Computed values

Crystal & Symmetry & Case & Method & Cleavage energy E$_{cl}$ [J m⁻²] \\
\hline
PdSnSe$_{4}$ & C2/m & two-dimensional crystal, 1-layer slab & r2SCAN+D3(BJ) & 0.4 \\
ZrSe$_{2}$Br$_{2}$ & P$\bar{1}$ & two-dimensional crystal, 2-layer-thick film & PET-MAD-S 1.6+D3(BJ) (machine-learned potential) & 0.3 \\